Calculated properties

Q: What does r²SCAN give for TaMn2Pt3 [P4/mmm]?
A: The nearest-neighbour Mn–Pt distance is 2.71 Å and the nearest-neighbour Ta–Pt distance is 2.81 Å.

Task: estimate the r²SCAN result for V₁₂MnSi₃ [No. 47].
Answer: minimum V–V interatomic distance 2.25 Å, nearest-neighbour V–Mn distance 2.59 Å and nearest-neighbour V–Si distance 2.59 Å

Task: estimate the r²SCAN result for VRuAs [No. 189].
Answer: nearest-neighbour Ru–As distance 2.42 Å and nearest-neighbour V–As distance 2.61 Å

Task: estimate the r²SCAN result for Ta₂BSb [No. 194].
Answer: nearest-neighbour Ta–B distance 2.29 Å and nearest-neighbour Ta–Sb distance 2.86 Å

Task: estimate the r²SCAN result for YScPtZn [No. 216].
Answer: nearest-neighbour Sc–Pt distance 2.96 Å, nearest-neighbour Y–Pt distance 2.96 Å and nearest-neighbour Y–Zn distance 2.96 Å

Q: What does r²SCAN give for Ti₂CoNi [No. 38]?
A: The nearest-neighbour Ti–Co distance is 2.47 Å and the nearest-neighbour Ti–Ni distance is 2.50 Å.

Q: What does r²SCAN give for YZn9In2 [R-3m]?
A: The minimum Zn–Zn interatomic distance is 2.54 Å, the nearest-neighbour Zn–In distance is 3.00 Å and the nearest-neighbour Y–Zn distance is 3.09 Å.

Task: estimate the r²SCAN result for Ag₂O(SeO₄) [No. 58].
Answer: nearest-neighbour Se–O distance 1.63 Å and nearest-neighbour Ag–O distance 2.03 Å

Task: estimate the r²SCAN result for Y2VIr4Ge3 [P-4m2].
Answer: nearest-neighbour Ir–Ge distance 2.43 Å, nearest-neighbour V–Ir distance 2.49 Å and nearest-neighbour Y–Ge distance 3.13 Å

Q: What does r²SCAN+rVV10 give for Ca₃BiP [No. 59]?
A: The nearest-neighbour Ca–P distance is 2.89 Å and the nearest-neighbour Ca–Bi distance is 3.07 Å.

Task: estimate the r²SCAN+rVV10 result for Cs4PuO5 [I4].
Answer: nearest-neighbour Pu–O distance 1.99 Å and nearest-neighbour Cs–O distance 2.88 Å

Task: estimate the r²SCAN result for Rb6Si10O23 [Amm2].
Answer: nearest-neighbour Si–O distance 1.57 Å and nearest-neighbour Rb–O distance 2.99 Å

Task: estimate the r²SCAN result for Na₃NiCr₂S₆ [No. 12].
Answer: nearest-neighbour Ni–S distance 2.29 Å, nearest-neighbour Cr–S distance 2.41 Å and nearest-neighbour Na–S distance 2.78 Å

Task: estimate the r²SCAN result for W₂Rh₃B₅ [No. 44].
Answer: minimum B–B interatomic distance 1.77 Å, nearest-neighbour Rh–B distance 2.14 Å and nearest-neighbour W–B distance 2.20 Å

Task: estimate the r²SCAN+rVV10 result for SrPdCl₆ [No. 166].
Answer: nearest-neighbour Pd–Cl distance 2.32 Å and nearest-neighbour Sr–Cl distance 3.06 Å

Task: estimate the r²SCAN+rVV10 result for GdYBr₆ [No. 5].
Answer: nearest-neighbour Y–Br distance 2.79 Å and nearest-neighbour Gd–Br distance 2.82 Å